Computed values

MACE-MPA-0 (machine-learned potential) run on TlScF6 in R-3 (remark: doubtful) finished: conventional cell volume (hexagonal axes) = 452.8 Å³, number of atoms in the cell = 24
LDA run on B2 RuSi finished: cell volume = 24.31 Å³, number of atoms in the cell = 2, volume per atom = 12.15 Å³
r2SCAN run on Y2AlN3 in Immm finished: unit cell volume (12 atoms) = 152.9 Å³, volume per atom = 12.74 Å³
PBEsol run on SiGe in P3m1 finished: unit cell volume = 127.8 Å³, number of formula units Z = 3, volume per atom = 21.30 Å³
PBEsol run on V2AuGa in P4/mmm (remark: doubtful) finished: volume of the unit cell = 57.48 Å³, number of formula units Z = 1, volume per atom = 14.37 Å³
MACE-MPA-0 (machine-learned potential) run on BaIn2Te4 in I422 finished: volume of the unit cell (14 atoms) = 553.5 Å³
r2SCAN+rVV10 run on Ag2ZnGeTe4 in I-4 finished: unit cell volume (16 atoms) = 479.5 Å³
rev-vdW-DF2 run on Au3N in Pm-3m finished: cell volume (Z = 1) = 79.26 Å³